## Cu2TiGa (#225)
DFT (r2SCAN) results
unit cell volume (16 atoms): 212.0 Å³
volume per atom: 13.25 Å³

## ScZrNi (#69)
DFT (r2SCAN) results
unit cell volume (Z = 8): 441.6 Å³

## La2Lu2Co2Sn5 (#8)
DFT (PBEsol) results
unit cell volume: 515.5 Å³
number of atoms in the cell: 22

## Hf4TiSSe9 (#156)
r2SCAN+rVV10 results
unit cell volume (15 atoms): 364.8 Å³
volume per atom: 24.32 Å³

## PbSiTeO6 (#188)
DFT (PBEsol) results
volume of the conventional unit cell (Z = 2): 235.5 Å³
volume per atom: 13.08 Å³

## WSSe (#160)
r2SCAN+D3(BJ) results
unit cell volume (hexagonal axes): 346.2 Å³
number of atoms in the cell: 18

## ordered NiSi0.25Ge0.75 (#6)
DFT (PBE) results
unit cell volume: 106.9 Å³
number of atoms in the cell: 8

## dicesium oxide (#225)
PET-OMAD-S (machine-learned potential) results
volume of the unit cell: 348.6 Å³
number of formula units Z: 4

## PtRhO4 (Cmmm)
DFT (r2SCAN) results
volume of the unit cell: 127.7 Å³
number of atoms in the cell: 12

## GaAl2N3 (#119)
revPBE results
unit cell volume (12 atoms): 136.2 Å³

## Zn3PbTe4 (#221)
TM results
volume of the conventional unit cell (Z = 1): 203.6 Å³

## Zr5Mo (C2/m)
DFT (r2SCAN) results
cell volume V: 261.9 Å³
number of formula units Z: 2

## MgNiPt3S5O3 (#8)
DFT (PBEsol) results
cell volume (Z = 2): 430.6 Å³

## C49 titanium disilicide
DFT (LDA) results
unit cell volume: 163.3 Å³
number of formula units Z: 4
volume per atom: 13.61 Å³

## SrTl2P2 (#166)
DFT (r2SCAN) results
unit cell volume (hexagonal axes, Z = 3): 418.6 Å³
volume per atom: 27.91 Å³

## Al5BP6 (#8)
DFT (LDA) results
volume of the conventional unit cell: 439.8 Å³
number of formula units Z: 2

## Hf3Nb2Sb3 (#129)
DFT (r2SCAN) results
unit cell volume: 341.8 Å³
number of atoms in the cell: 16

## VNi2Ag (#123)
MACE-MPA-0 (machine-learned potential) results
cell volume: 53.37 Å³
number of atoms in the cell: 4

## hexagonal LiZnSb (P63mc)
DFT (r2SCAN) results
volume of the conventional unit cell: 121.3 Å³
number of formula units Z: 2

## Cu2MgSiSe3S (#8)
r2SCANh results
unit-cell volume: 336.5 Å³
number of formula units Z: 2

## half-Heusler TiPtGe (F-43m)
r2SCAN-L results
unit cell volume: 212.9 Å³
number of formula units Z: 4

## KNaRb2Se2 (P4mm)
DFT (PBEsol) results
cell volume: 211.0 Å³
number of formula units Z: 1

## copper(II) oxysulfate (#12)
DFT (r2SCAN) results
cell volume V: 382.4 Å³
number of formula units Z: 4

## MnPdO4 (Fdd2)
DFT (r2SCAN) results
volume of the conventional unit cell: 469.4 Å³
number of formula units Z: 8

## dibismuth tritelluride (#194)
vdW-DF-cx results
volume of the conventional unit cell: 339.9 Å³
number of atoms in the cell: 10
volume per atom: 33.99 Å³

## La3Bi2Se (Immm)
PET-OMAD-S (machine-learned potential) results
unit cell volume (Z = 2): 393.9 Å³

## FeIr3 (I-43m)
DFT (r2SCAN) results
unit cell volume: 441.3 Å³
number of formula units Z: 8

## RaCaScPO6 (#216)
hybrid DFT (HSE06) results
conventional cell volume (40 atoms): 463.6 Å³

## Cr2FePt9 (#123)
HSE12 results
cell volume V: 178.5 Å³
number of formula units Z: 1

## NaLa2FeO6 (#14)
r2SCAN+U results
cell volume V: 250.4 Å³
number of formula units Z: 2
volume per atom: 12.52 Å³

## Cu2Fe2Ge4O13 (#11)
r2SCAN+U results
unit-cell volume: 502.7 Å³
number of atoms in the cell: 42
volume per atom: 11.97 Å³

## MgHfZr4 (#11)
DFT (r2SCAN) results
unit-cell volume (Z = 2): 277.4 Å³
volume per atom: 23.12 Å³